Calculated properties

## LaPdAs (P63/mmc), electrons
r2SCAN with spin–orbit coupling results
remark: The undoped crystal's own electrons and holes change the coefficient by 10 μV/K or more up to 10²¹ per cm³ at 300 K, up to 10²¹ at 600 K and up to 10²¹ at 900 K, and the second set's often at heavier doping and lower temperature too. Those values, of which some even have their sign reversed, hang on the overlap, and on giving electrons and holes the same relaxation time. r2SCAN can close a real gap. HSE06 gives these bands no gap
600 K Seebeck coefficient when doped to 1e+18 carriers per cubic centimeter: -1 μV/K
600 K Seebeck coefficient when doped to 1e+19 carriers per cubic centimeter: -2 μV/K
600 K Seebeck coefficient when doped to 1e+20 carriers per cubic centimeter: -13 μV/K
600 K Seebeck coefficient when doped to 1e+21 carriers per cubic centimeter: -75 μV/K

## Y3Si5 (Fdd2)
r2SCAN meta-GGA results
interband ε_2 at 0.5 eV: 41
interband ε_2 at 0.75 eV: 36
interband ε_2 at 1 eV: 30
interband ε_2 at 1.25 eV: 28
interband ε_2 at 1.5 eV: 23
interband ε_2 at 2 eV: 23

## TiCrB4 (P6/mmm)
r2SCAN meta-GGA results
plasma frequency: 3.69 eV
Fermi-surface rms average of v_F: 3.87 ×10⁵ m/s
resistivity–mean free path product (ρλ): 15.0 ×10⁻¹⁶ Ω m²
minimum plasma energy ħω_p: 3.61 eV
maximum plasma frequency: 3.84 eV
resistivity–mean free path product along the best axis: 13.3 ×10⁻¹⁶ Ω m²

## Ba6PTe2I3 (C2/m)
r2SCAN+rVV10 results
ΔH_f: -1.83 eV per atom

## Fe21O23 (P1)
r2SCAN+U results
shear modulus: 65 GPa
E-modulus: 173 GPa

## CI4 (I-42m)
TASK results
directional harmonic mean hole mass ⟨1/m_h*⟩⁻¹: 1.470 m₀

## Ca3Al2P4 (C2/c), face: (1 0 -1), atoms: as cut
a search for surface states (r2SCAN) results
calculated portion of the bandgap spanned by surface states: 0.57 eV
calculated in-gap extent of occupied surface states above the bulk VBM: 0.00 eV
calculated extension of empty surface states into the gap from the conduction band edge: 0.57 eV

## ordered BeTe0.5Se0.5 (102) (I-42d)
r2SCAN+rVV10 results
E_vac − E_VBM: 5.83 eV

## MnK2Br4 (P21/m)
HSE06 hybrid DFT results
calculated band gap E_g: 4.88 eV

## Co4Ir2AlTi (Pmm2)
GAM results
density of states within about 0.4 eV of the Fermi energy: 1.126 states/eV per atom
spin polarisation in the vicinity of the Fermi level: -64.46 %
largest atomic spin magnetic moment: 1.724 μB

## Ni2Pt2Co (11-20) (R3m), 7.9 Å thick film
r2SCAN meta-GGA results
density of states within about 0.2 eV of the Fermi energy: 0.834 states/eV per atom
spin polarisation in the vicinity of the Fermi level: -61.69 %
largest atomic spin magnetic moment: 2.180 μB

## AlIrCaSi2 (I-4m2)
HSE06 hybrid DFT results
calculated band gap E_g: 0.00 eV

## Hf3Ba2O8 (C2/m), O-site N (N_O), Wyckoff position 4i (0.09, 0, 0.4), at the chemical potential limit that most favours the defect
r2SCAN with HSE06 band edges results
formation energy at the VBM for charge state +3: -0.97 eV
formation energy at the VBM for charge state 0: 2.14 eV
formation energy at the VBM for charge state -1: 4.18 eV

## CsRbK2Sb2O5 (Cm)
r2SCAN with spin–orbit coupling results
valence-band spin splitting Δ_v: 0.00 meV
SOC-induced conduction-band spin splitting: 0.00 meV

## Zn8Ni3Y3 (Immm)
r2SCAN meta-GGA results
reflectivity at 450 nm: 55 %
reflectivity at 550 nm: 61 %
reflectivity at 633 nm: 66 %
reflectivity at 650 nm: 66 %

## orthorhombic MgB4 (001) covered by rock-salt ThSe (100)
r2SCAN+rVV10 results
remark: this method failed a lab check: work of separation
work of separation per unit area: 2.19 J m-2

## AlNaK2Sb2 (Ibam)
r2SCAN with spin–orbit coupling results
valence-band spin splitting Δ_v: 0.00 meV
linear-in-k valence-band spin-splitting parameter: 0.00 eV Å
SOC-induced conduction-band spin splitting: 0.00 meV
spin-splitting coefficient α_CB: 0.00 eV Å

## Rh2CoCr (I4/mmm)
r2SCAN meta-GGA results
number of electrons in occupied 3d states per Cr atom: 4.9
Cr 3d-band center vs. E_F (occupied states): -2.31 eV
number of electrons in occupied 3d states per Co atom: 7.6
Co 3d-band center vs. E_F (occupied states): -2.97 eV
number of electrons in occupied 4d states per Rh atom: 8.3
Rh 4d-band center vs. E_F (occupied states): -3.01 eV

## Bi2ZnNb6 (P-62m)
DFT (PBEsol) results
ΔH_f: 0.13 eV per atom

## WTmO4Br (P-1)
r2SCAN meta-GGA results
number of electrons in occupied 5d states per Tm atom: 1.2
centroid of the occupied Tm 5d PDOS (E_VBM = 0): -3.99 eV
number of electrons in occupied 5d states per W atom: 3.1
centroid of the occupied W 5d PDOS (E_VBM = 0): -5.33 eV
number of electrons in occupied 2p states per O atom: 4.8
centroid of the occupied O 2p PDOS (E_VBM = 0): -3.82 eV

## AuYSi (Pmmm)
r2SCAN meta-GGA results
ρ × λ (worst axis): 30.2 ×10⁻¹⁶ Ω m²

## P6/mmm ScB2(0001) on Pm-3m SrTiO3(100), fit 3
r2SCAN+rVV10 results
remark: this method failed a lab check: work of separation
work of separation per unit area: 2.74 J m-2

## Hf3Cu2Al7 (R-3m)
r2SCAN meta-GGA results
remark: metallic, and in good metals electrons carry most of the heat
B/G: 1.41
speed of sound (longitudinal): 5.86 km s⁻¹
shear sound velocity: 3.53 km s⁻¹
mean sound speed: 3.91 km s⁻¹
T_D: 461 K
κ_ph,min: 1.1 W/(m·K)

## Rh(001) on ZnTiO3(0001) (ilmenite structure)
r2SCAN+rVV10 results
vertical distance across the interface: 1.92 Å

## CoCr3 (Pm-3n), neutral vacant Co site (Va_Co), Cr-rich case, periodic cell with 32 atoms
r2SCAN meta-GGA results
formation energy: 4.04 eV

## AlNaS2 (R-3m)
MACE-MPA-0 (machine-learned potential) results
polycrystalline shear modulus in the Voigt-Reuss-Hill approximation: 38.76 GPa
VRH Young's modulus: 95.67 GPa
elastic stiffness constant C11: 139.8 GPa
elastic stiffness constant C12: 49.46 GPa
elastic stiffness constant C13: 20.93 GPa
elastic stiffness constant C33: 95.46 GPa

## Sn2Rb3I5Cl2 (I4/mmm)
r2SCAN+rVV10 results
average QTAIM atomic volume of Rb: 33.4 Å³
average QTAIM atomic volume of Sn: 23.0 Å³
average QTAIM atomic volume of I: 54.1 Å³
average QTAIM atomic volume of Cl: 40.6 Å³

## Ga12OS11 (P321)
HSE06+D3 results
calculated band gap E_g: 1.99 eV

## Zr2MgNa2Se6 (C2/m)
r2SCAN+rVV10 results
principal component of the electric field gradient at the sodium site: -0.197 ×10²¹ V/m²
EFG asymmetry (Na): 0.42
Na quadrupolar coupling constant C_Q (absolute value): 0.495 MHz
highest pure quadrupole resonance frequency of sodium: 0.255 MHz
principal component of the electric field gradient at the magnesium site: -0.30 ×10²¹ V/m²
EFG asymmetry (Mg): 0.38

## MnEu2H6 (Fm-3m)
r2SCAN meta-GGA results
average QTAIM atomic volume of Eu: 18.7 Å³
average QTAIM atomic volume of Mn: 10.9 Å³
average QTAIM atomic volume of H: 8.1 Å³

## MnF3 (C2/c)
r2SCAN+U results
Curie temperature T_C: 144 K
mean-field ordering temperature: 216 K
θ_CW: 216 K
magnon bandwidth W: 58 meV
spin-wave stiffness constant D: 52 meV Å²
exchange stiffness constant: 1.6 pJ/m
measured: Curie-Weiss temperature = 8 K

## Al6Rh5Ir (C2/m), Al-site Zn (Zn_Al) (next to 2 Ir and 6 Rh), 1-in-18 replacement
DFT (PBEsol) results
ΔE_sub: 0.90 eV